DFT results

Calculations on monoclinic ordered ScHf1.5Zr0.5 in C2/c with DFT (r2SCAN) yield an E_above_hull of 59 meV/atom, a cohesive energy of 5.42 eV/atom, a density of states at the Fermi level of 1.21 per eV per atom, a band value of the electronic specific heat coefficient of 8.52 mJ/(mol K²), a mass per unit volume of 8.57 g/cm3 and an energy of formation including the spin-orbit interaction of 0.045 eV/atom.

With DFT (r2SCAN), we obtain for Ag2FeSn3Se8 in R-3m an E_above_hull of 12 meV/atom, a cohesive energy of 3.25 eV/atom, a density of states at the Fermi level of 0.08 per eV per atom, a band value of the electronic specific heat coefficient of 2.7 mJ/(mol K²), a mass per unit volume of 5.94 g/cm3 and an energy of formation including the spin-orbit interaction of -0.351 eV/atom.

Calculations on tetragonal AlTiY2N in P4/mmm with DFT (r2SCAN) yield an E_above_hull of 69 meV/atom, a cohesive energy of 5.26 eV/atom, a density of states at the Fermi level of 0.36 per eV per atom, a band value of the electronic specific heat coefficient of 4.30 mJ/(mol K²) and a mass per unit volume of 4.57 g/cm3.

With DFT (r2SCAN), we obtain for AgCu2GaSe4 in Pmn21 an E_above_hull of 44 meV/atom, a cohesive energy of 3.28 eV/atom, a density of states at the Fermi level of 0.74 per eV per atom, a band value of the electronic specific heat coefficient of 14.00 mJ/(mol K²) and a mass per unit volume of 5.76 g/cm3.

With DFT (r2SCAN), we obtain for tetragonal GaAuY2 in P4/mmm an E_above_hull of 76 meV/atom, a cohesive energy of 4.41 eV/atom, a density of states at the Fermi level of 0.48 per eV per atom, a band value of the electronic specific heat coefficient of 4.52 mJ/(mol K²), a mass per unit volume of 8.02 g/cm3 and an energy of formation including the spin-orbit interaction of -0.796 eV/atom.

With DFT (r2SCAN), we obtain for tetragonal Zn3TiMg2 in P4/mmm an E_above_hull of 59 meV/atom, a cohesive energy of 2.21 eV/atom, a density of states at the Fermi level of 0.40 per eV per atom, a band value of the electronic specific heat coefficient of 5.70 mJ/(mol K²) and a mass per unit volume of 4.91 g/cm3.

Calculations on rhombohedral BiIn2Ag in R3m with r2SCAN+rVV10 yield an E_above_hull of 105 meV/atom, a cohesive energy of 2.70 eV/atom, a density of states at the Fermi level of 0.32 per eV per atom, a band value of the electronic specific heat coefficient of 3.04 mJ/(mol K²), a mass per unit volume of 8.57 g/cm3 and an energy of formation including the spin-orbit interaction of 0.056 eV/atom.

Calculations on tetragonal GaNi5P in P4/mmm with DFT (r2SCAN) yield an E_above_hull of 0.0 meV/atom, a cohesive energy of 4.66 eV/atom, a density of states at the Fermi level of 0.14 per eV per atom, a band value of the electronic specific heat coefficient of 2.31 mJ/(mol K²) and a mass per unit volume of 8.31 g/cm3.

Calculations on Ag5S2F in Cm with DFT (r2SCAN) yield an E_above_hull of 46 meV/atom, a cohesive energy of 2.99 eV/atom, a density of states at the Fermi level of 0.07 per eV per atom, a band value of the electronic specific heat coefficient of 1.44 mJ/(mol K²) and a mass per unit volume of 7.25 g/cm3.

Calculations on trigonal OsCoTlO6 in P312 with r2SCAN+U yield an E_above_hull of 93 meV/atom, a density of states at the Fermi level of 0.39 per eV per atom, a band value of the electronic specific heat coefficient of 8.28 mJ/(mol K²), a mass per unit volume of 8.66 g/cm3 and an energy of formation including the spin-orbit interaction of -1.060 eV/atom.

Calculations on orthorhombic Rh3HfSc2Ge3 in Amm2 with DFT (r2SCAN) yield an E_above_hull of 0.0 meV/atom, a cohesive energy of 5.73 eV/atom, a density of states at the Fermi level of 0.47 per eV per atom, a band value of the electronic specific heat coefficient of 9.99 mJ/(mol K²), a mass per unit volume of 8.97 g/cm3 and an energy of formation including the spin-orbit interaction of -1.016 eV/atom.

Calculations on tetragonal Ag6Sr2P5 in I4/mmm with DFT (r2SCAN) yield an E_above_hull of 81 meV/atom, a cohesive energy of 3.29 eV/atom, a density of states at the Fermi level of 0.19 per eV per atom, a band value of the electronic specific heat coefficient of 5.7 mJ/(mol K²) and a mass per unit volume of 6.32 g/cm3.

Calculations on monoclinic TcPbO4 in P21/c with DFT (r2SCAN) yield an E_above_hull of 65 meV/atom, a cohesive energy of 4.85 eV/atom, a density of states at the Fermi level of 0.14 per eV per atom, a band value of the electronic specific heat coefficient of 1.98 mJ/(mol K²), a mass per unit volume of 6.74 g/cm3 and an energy of formation including the spin-orbit interaction of -1.391 eV/atom.

Calculations on rhombohedral PtY2Te in R-3m with r2SCAN+rVV10 yield an E_above_hull of 64 meV/atom, a cohesive energy of 5.74 eV/atom, a density of states at the Fermi level of 0.59 per eV per atom, a band value of the electronic specific heat coefficient of 5.52 mJ/(mol K²), a mass per unit volume of 7.77 g/cm3 and an energy of formation including the spin-orbit interaction of -1.400 eV/atom.

With DFT (r2SCAN), we obtain for hexagonal Pt3Ti2Zr3 in P63/mcm an E_above_hull of 0.0 meV/atom, a cohesive energy of 6.40 eV/atom, a density of states at the Fermi level of 0.70 per eV per atom, a band value of the electronic specific heat coefficient of 13.12 mJ/(mol K²), a mass per unit volume of 10.76 g/cm3 and an energy of formation including the spin-orbit interaction of -0.977 eV/atom.

With r2SCAN+U, we obtain for monoclinic V2CoF9 in C2 an E_above_hull of 31 meV/atom, a density of states at the Fermi level of 0.16 per eV per atom, a band value of the electronic specific heat coefficient of 4.6 mJ/(mol K²) and a mass per unit volume of 3.20 g/cm3.

Calculations on rhombohedral Ta4C3 in R3m with DFT (r2SCAN) yield an E_above_hull of 59 meV/atom, a cohesive energy of 8.47 eV/atom, a density of states at the Fermi level of 0.19 per eV per atom, a band value of the electronic specific heat coefficient of 3.08 mJ/(mol K²), a mass per unit volume of 14.67 g/cm3 and an energy of formation including the spin-orbit interaction of -0.659 eV/atom.

With DFT (r2SCAN), we obtain for monoclinic Ga4Nb3Zr2 in P21/c an E_above_hull of 0.0 meV/atom, a cohesive energy of 5.25 eV/atom, a density of states at the Fermi level of 0.54 per eV per atom, a band value of the electronic specific heat coefficient of 11.52 mJ/(mol K²) and a mass per unit volume of 7.64 g/cm3.

With DFT (r2SCAN), we obtain for monoclinic VFeRbSe3 in P21/m an E_above_hull of 31 meV/atom, a cohesive energy of 3.90 eV/atom, a density of states at the Fermi level of 0.22 per eV per atom, a band value of the electronic specific heat coefficient of 3.12 mJ/(mol K²) and a mass per unit volume of 4.78 g/cm3.

Calculations on tetragonal Ag4Te in I4/m with DFT (r2SCAN) yield an E_above_hull of 98 meV/atom, a cohesive energy of 2.71 eV/atom, a density of states at the Fermi level of 0.14 per eV per atom, a band value of the electronic specific heat coefficient of 1.70 mJ/(mol K²), a mass per unit volume of 9.37 g/cm3 and an energy of formation including the spin-orbit interaction of 0.040 eV/atom.

With DFT (r2SCAN), we obtain for orthorhombic Zn9Pt2Ba3 in Immm an E_above_hull of 98 meV/atom, a cohesive energy of 2.55 eV/atom, a density of states at the Fermi level of 0.51 per eV per atom, a band value of the electronic specific heat coefficient of 16.8 mJ/(mol K²), a mass per unit volume of 7.36 g/cm3 and an energy of formation including the spin-orbit interaction of -0.349 eV/atom.

Calculations on Sr3CaMn2FeO10 in I4mm with r2SCAN+U yield an E_above_hull of 28 meV/atom, a density of states at the Fermi level of 0.12 per eV per atom, a band value of the electronic specific heat coefficient of 4.8 mJ/(mol K²) and a mass per unit volume of 5.26 g/cm3.

Calculations on trigonal Ir2YBa3O9 in P-3m1 with DFT (r2SCAN) yield an E_above_hull of 18 meV/atom, a cohesive energy of 5.69 eV/atom, a density of states at the Fermi level of 0.21 per eV per atom, a band value of the electronic specific heat coefficient of 7.5 mJ/(mol K²), a mass per unit volume of 8.13 g/cm3 and an energy of formation including the spin-orbit interaction of -2.370 eV/atom.

Calculations on monoclinic Zn3RhHf in P21/m with DFT (r2SCAN) yield an E_above_hull of 70 meV/atom, a cohesive energy of 3.66 eV/atom, a density of states at the Fermi level of 0.24 per eV per atom, a band value of the electronic specific heat coefficient of 2.80 mJ/(mol K²), a mass per unit volume of 10.31 g/cm3 and an energy of formation including the spin-orbit interaction of -0.414 eV/atom.